Simulation summary

Q: What does r2SCAN give for hexagonal Al4GaMo (space group No. 182)?
A: The absorption of a small sphere in water (400 to 700 nm) is 6.4 μm²/μm³ and the absorption of a small sphere in water (700 to 1350 nm) is 2.9 μm²/μm³.

Task: estimate the r2SCAN result for Ca2PtAlO6 (space group P21/c).
Answer: field gradient Vzz (Ca) -2.32 ×10²¹ V/m², field gradient's asymmetry (Ca) 0.59, quadrupole coupling size (Ca) 2.29 MHz, highest NQR line (Ca) 0.473 MHz, field gradient Vzz (Al) -0.26 ×10²¹ V/m² and field gradient's asymmetry (Al) 0.41

Q: What does r2SCAN give for monoclinic Ga3Fe7 (space group No. 12)?
A: The energy of formation is -0.1 eV per atom.

Q: What does r2SCAN give for Y4ZrPd15 (space group P4/mmm)?
A: The permittivity at 633 nm (ε1) is 23 and the permittivity at 633 nm (ε2) is 21.

Q: What does r2SCAN+rVV10 give for monoclinic U2LaK3Te6 (space group No. 12)?
A: The field gradient Vzz (La) is 1.78 ×10²¹ V/m², the field gradient's asymmetry (La) is 0.05, the quadrupole coupling size (La) is 8.89 MHz and the highest NQR line (La) is 1.90 MHz.

Task: estimate the r2SCAN result for orthorhombic U3CaP4 (space group No. 65).
Answer: magnetisation 0.47 T and spin polarisation at Fermi level 76 %

Task: estimate the r2SCAN+rVV10 result for monoclinic BiYS3 (space group No. 11).
Answer: mean on site force constant (Y) 128 N/m, mean on site force constant (Bi) 123 N/m and mean on site force constant (S) 96 N/m

Q: What does r2SCAN+rVV10 give for triclinic C9H10NO9Tb (space group No. 2)?
A: The nearest neighbours (H–O) is 0.97 Å, the nearest neighbours (N–H) is 1.03 Å, the nearest neighbours (H–C) is 1.08 Å, the nearest neighbours (C–O) is 1.24 Å, the nearest neighbours (N–C) is 1.36 Å and the nearest neighbours (C–C) is 1.37 Å.

Task: estimate the WC result for MoFeGa (space group Imm2) (spins up-up-down).
Answer: net moment 0.0 μB per atom

Q: What does HSE06 with spin–orbit coupling give for an InAs/Al0.25Ga0.75As0.125Sb0.875 heterostructure, coherently strained to (001)-oriented InP?
A: The electron barrier from the first layer into the second is 1.09 eV, the hole barrier from the first layer into the second is -0.505 eV, the calculated first layer's gap is 0.319 eV and the calculated second layer's gap is 0.906 eV.

Task: estimate the r2SCAN result for SrBiO2Cl (space group Cmcm) (at 300 K).
Answer: cubic forces at classical thermal displacements percent of harmonic 16, four phonon percent of heat carrying phonons scattering 12 and tunnelling percent of conductivity 5

Q: What does r2SCAN give for monoclinic Cr5RaSe8 (space group No. 12)?
A: The calculated band gap with spin-orbit coupling is 0.00 eV.

Q: What does HSE06 give for monoclinic C14H10ClN3Pt (space group No. 15)?
A: The calculated band gap is 2.6 eV.

Q: What does r2SCAN with HSE06 band edges give for a copper vacancy defect in tetragonal Ga3CuAs2Se2 (space group No. 115)?
A: The transition level above valence band (0/-1) is 0.05 eV and the transition level below conduction band (0/-1) is 0.92 eV.

Task: estimate the r2SCAN+rVV10 with HSE06 band edges result for Si(100) [Fd-3m] on a K2Pt(111) [Fm-3m] substrate.
Answer: valence offset (film less substrate) 0.997 eV and conduction offset (film less substrate) 0.288 eV

Q: What does r2SCAN give for AgVCl6 (space group R-3)?
A: The electrons per atom (filled shells, Ag 4d) is 9.8, the band centre from the valence band top (filled shells, Ag 4d) is -2.23 eV, the electrons per atom (filled shells, V 3d) is 3.4, the band centre from the valence band top (filled shells, V 3d) is -3.40 eV, the electrons per atom (filled shells, Cl 3p) is 5.3 and the band centre from the valence band top (filled shells, Cl 3p) is -2.46 eV.

Q: What does r2SCAN+U give for triclinic Sn2FeZnO6 (space group No. 1)?
A: The nearest neighbours (Zn–O) is 2.01 Å, the nearest neighbours (Fe–O) is 2.02 Å and the nearest neighbours (Sn–O) is 2.02 Å.

Task: estimate the r2SCAN+rVV10 result for melt-quenched amorphous Ge42Sb23Se35 (remark: a learned potential made the glass).
Answer: density 5.16 g/cm³

Q: What does PBEsol give for tetragonal Lu2BaAs2 (space group No. 139)?
A: The volume is 28 Å³ per atom.

Task: estimate the r2SCAN+rVV10 result for Sr11P10 (space group I4/mmm).
Answer: nearest neighbours (P–P) 2.29 Å and nearest neighbours (Sr–P) 2.87 Å

Task: estimate the r2SCAN result for orthorhombic Mn3V2Si (space group No. 65).
Answer: site moments (V) -1.90 μB and site moments (Si) -0.06 μB

Q: What does r2SCAN give for monoclinic SrRb2As2O7 (space group No. 15)?
A: The electron mass (at 2° from c) is 0.48 m_e and the electron mass (across that direction) is 0.49 m_e.

Q: What does r2SCAN+U+rVV10 give for FrKMnBr4 (space group P21/m)?
A: The Curie Weiss temperature is -5.2 K.

Task: estimate the r2SCAN result for FeNiRuAl (space group F-43m).
Answer: electrons per atom (filled shells, Al 3p) 2.5 and band centre from the Fermi level (filled shells, Al 3p) -4.18 eV